Computed values

crystal, space group, method, maximum first-shell Ag–neighbour separation r_max [Å]
triclinic Ag2CuO4P, No. 1, HSE, 2.767